{"compound": "CaAlTaO5", "space_group": "C2/c", "system": "(110) surface, ending in O over Ca", "method": "r²SCAN", "out-of-plane displacement of outer oxygen atoms (positive away from the slab centre) [Å]": -0.06}
{"compound": "In5BP3Sb3", "space_group": "P3m1", "method": "r²SCAN", "formation energy per atom [eV atom⁻¹]": 0.03}
{"compound": "In0.3125Al0.5Ga0.1875As/AlAs1−xSbx (x = 0.3125) interface on GaP0.4375Sb0.5625(001)", "method": "HSE06 with spin–orbit coupling", "conduction band offset of AlAs0.6875Sb0.3125 with respect to In0.3125Al0.5Ga0.1875As [eV]": 0.193, "valence band offset of In0.3125Al0.5Ga0.1875As with respect to AlAs0.6875Sb0.3125 [eV]": -0.139, "calculated energy gap of In0.3125Al0.5Ga0.1875As [eV]": 1.545, "calculated energy gap of AlAs0.6875Sb0.3125 [eV]": 1.599}
{"compound": "hexagonal Fe3 Ga1 Ge2", "space_group": "P6/mmm", "method": "r²SCAN", "average imaginary part of the interband relative permittivity (800–2500 nm)": 30}
{"compound": "tetragonal Ni4 P4 V1 Zr4", "space_group": "I4/m", "method": "r²SCAN", "volume per atom [Å³ per atom]": 14.2}
{"compound": "Na3LiAt4", "space_group": "Cmmm", "method": "r2SCAN+rVV10", "zz component of the Li electric-field-gradient tensor in its principal axis system [×10²¹ V/m²]": 0.00}
{"compound": "Li8Ti5Mn3Co8Ge8", "space_group": "I-43m", "method": "r²SCAN", "magnetization M [Bohr magnetons per atom]": 0.28}
{"compound": "cubic Al1 Hf1 Pt1 Tc1", "space_group": "F-43m", "method": "r²SCAN", "energy above the convex hull [meV/atom]": 21, "E_coh [eV atom⁻¹]": 6.35, "crystal density [g/cm3]": 13.14, "E_form (SOC) [eV atom⁻¹]": -0.883}
{"compound": "Mg3VO4", "space_group": "Cmmm", "method": "HSE06", "remark": "not the ground state", "volume per atom [Å³ per atom]": 9.5}
{"compound": "orthorhombic Al1 Mn1 S4 Y1", "space_group": "Imma", "method": "r²SCAN", "electron band mass [mₑ]": 0.45}
{"compound": "β-protactinium trihydride", "method": "r²SCAN", "volume per atom [Å³ per atom]": 9.4}
{"compound": "tetragonal As5 Ca8 Se1", "space_group": "I-4", "method": "r2SCAN+rVV10", "interband imaginary permittivity ε″ at 0.5 eV": 19, "interband imaginary permittivity ε″ at 0.75 eV": 5.3, "interband imaginary permittivity ε″ at 1 eV": 3.8, "interband imaginary permittivity ε″ at 1.25 eV": 1.6, "interband imaginary permittivity ε″ at 1.5 eV": 0.53, "interband imaginary permittivity ε″ at 2 eV": 0.10}